Cd$_{4}$Te$_{3}$Se(100) [P$\bar{4}$3m, no. 215], half a plane of Cd termination above 2 Te, from the bulk band edges / HSE06 hybrid DFT / E$_{vac}$ − E$_{CBM}$ 4.13 eV
MnSc$_{2}$SnO$_{6}$ (manganese scandium tin oxide) [R3, no. 146], (01$\bar{1}$2)-oriented surface, O termination above O and 2 Sc, from the bulk band edges / r²SCAN+U / E$_{vac}$ − E$_{CBM}$ 1.98 eV
BaTeS$_{3}$(001) [Pnma, no. 62], 11.0-Å-thick slab / HISS / E$_{vac}$ − E$_{CBM}$ 2.47 eV
AgAlTeSe(010) [Cc, no. 9], AlSe termination above AgTe, from the bulk band edges / r²SCAN+rVV10 / E$_{vac}$ − E$_{CBM}$ 3.98 eV
SrMnGe (strontium manganese germanide) [P4/nmm, no. 129], (001)-oriented surface, Sr termination above Ge, from the bulk band edges / r2SCAN meta-GGA / E$_{vac}$ − E$_{CBM}$ 1.92 eV
Na$_{2}$Pd$_{3}$O$_{4}$ (sodium palladium oxide) [Immm, no. 71], (011)-oriented surface, half a plane of Pd termination above O, from the bulk band edges / r2SCAN meta-GGA / E$_{vac}$ − E$_{CBM}$ 3.47 eV
Mg$_{3}$HgSe$_{4}$ (magnesium mercury selenide) [Pmn2$_{1}$, no. 31], (010)-oriented surface, MgHgSe$_{2}$ termination above Mg$_{2}$Se$_{2}$, from the bulk band edges / r²SCAN+rVV10 / E$_{vac}$ − E$_{CBM}$ 4.35 eV
WMo$_{2}$S$_{4}$Te$_{2}$ [Cm, no. 8], 2D sheet, layer count 1 / r²SCAN+D3(BJ) / E$_{vac}$ − E$_{CBM}$ 3.89 eV
BaSn$_{2}$O$_{2}$(OH)$_{2}$(100) [P2$_{1}$/m, no. 11], O termination above H, from the bulk band edges / HSE06 hybrid DFT / E$_{vac}$ − E$_{CBM}$ 3.01 eV
Ba$_{3}$Mn$_{2}$IrO$_{9}$ (barium manganese iridium oxide) [R$\bar{3}$m, no. 166], (10$\bar{1}$4)-oriented surface, Mn$_{2}$O$_{2}$ termination above 2 O, from the bulk band edges / r2SCAN meta-GGA / E$_{vac}$ − E$_{CBM}$ 4.35 eV
Ba$_{3}$Ca$_{2}$Si$_{2}$N$_{6}$(11$\bar{1}$) [C2/c, no. 15], half a plane of Ca termination above N, from the bulk band edges / r2SCAN meta-GGA / E$_{vac}$ − E$_{CBM}$ -0.09 eV
V$_{2}$SiO$_{5}$(011) [Fddd, no. 70], half a plane of V termination above O, from the bulk band edges / r²SCAN+U / E$_{vac}$ − E$_{CBM}$ 4.20 eV
Ba2Ag(PO4)2 [C2/m], (001) surface, ending in O over O and Ba, from the bulk band edges / HSE06 hybrid DFT / E$_{vac}$ − E$_{CBM}$ 4.28 eV
NdPS [Pnma], (001) surface, ending in S over S and Nd, from the bulk band edges / r2SCAN meta-GGA (remark: 4f levels left out) / E$_{vac}$ − E$_{CBM}$ 4.99 eV
CaRu$_{2}$O$_{6}$ (calcium ruthenium oxide) [P$\bar{3}$1m, no. 162], (10$\bar{1}$0)-oriented surface, 2 O termination above Ru, from the bulk band edges / r2SCAN meta-GGA / E$_{vac}$ − E$_{CBM}$ 5.82 eV
CaLaFe$_{2}$O$_{6}$ (calcium lanthanum iron oxide) [Pmn2$_{1}$, no. 31], (010)-oriented surface, 2 O termination above Ca, from the bulk band edges / r2SCAN meta-GGA / E$_{vac}$ − E$_{CBM}$ 5.16 eV
CsHg$_{2}$GaTe$_{4}$ (cesium mercury gallium telluride) [I222, no. 23], (001)-oriented surface, 9.4-Å-thick slab / rMS-RPBEl / E$_{vac}$ − E$_{CBM}$ 3.39 eV
InGaVF$_{6}$ (indium gallium vanadium fluoride) [P312, no. 149], (11$\bar{2}$0)-oriented surface, F termination above F, F and InGaV, from the bulk band edges / HSE06 hybrid DFT / E$_{vac}$ − E$_{CBM}$ 2.15 eV
Sr$_{3}$Ta$_{2}$O$_{8}$ (strontium tantalum oxide) [C2/c, no. 15], (110)-oriented surface, SrO$_{2}$ termination above O, from the bulk band edges / r2SCAN meta-GGA / E$_{vac}$ − E$_{CBM}$ 0.42 eV
KAu(SO$_{4}$)$_{2}$(110) [C2/c, no. 15], K termination above 2 O, from the bulk band edges / HSE06 hybrid DFT / E$_{vac}$ − E$_{CBM}$ 4.72 eV
SrCaYBiO$_{6}$(100) [P$\bar{1}$, no. 2], O termination above O and O, from the bulk band edges / r2SCAN meta-GGA / E$_{vac}$ − E$_{CBM}$ 3.39 eV
HgO (mercury oxide) [P3$_{2}$21, no. 154], (11$\bar{2}$0)-oriented surface, HgO$_{2}$ termination above 2 Hg, from the bulk band edges / r²SCAN+rVV10 / E$_{vac}$ − E$_{CBM}$ 4.86 eV
VN (vanadium nitride) [I4$_{1}$md, no. 109], (110)-oriented surface, 6.6-Å-thick slab / HISS / E$_{vac}$ − E$_{CBM}$ 2.43 eV
C$_{2}$H$_{8}$Br$_{3}$CuNO(011) [P$\bar{1}$, no. 2], 2 H termination above 2 H and C, from the bulk band edges / r²SCAN+rVV10 / E$_{vac}$ − E$_{CBM}$ 4.80 eV